MgPd₆As₂ in C2/m by r2SCAN meta-GGA -> ħω_p (intraband, unscreened) 4.55 eV, minimum principal-axis bare plasma energy ħω_p,min 4.05 eV, position of the lowest plasmon resonance 15.52 eV, −ε_1/ε_2 at 633 nm 0.45, solar absorptance of an opaque sample 37 %, visible light transmission (VLT) through a 10 nm film 30 %
InSn2S4 in Cmmm by r2SCAN meta-GGA -> ħω_p (intraband, unscreened) 3.77 eV, minimum principal-axis bare plasma energy ħω_p,min 3.60 eV, position of the lowest plasmon resonance 1.19 eV, above-plasmon transparency window width 0.24 eV, solar absorptance of an opaque sample 62 %, visible light transmission (VLT) through a 10 nm film 42 %